| crystal | functional | remark | computed least direct gap [eV] |
|---|---|---|---|
| beta-SeCl4 | hybrid DFT (HSE06) | it relaxed far from the starting structure | 4.14 |